Simulation summary

Formula, Space group, Method, Result
magnesium titanium oxide MgTiO3, R32, SevenNet-0 (machine-learned potential), unit cell volume (hexagonal axes) 314.4 Å³; number of atoms in the cell 30
γ-CuBr, -, MS0, unit cell volume 179.8 Å³; number of atoms in the cell 8; volume per atom 22.48 Å³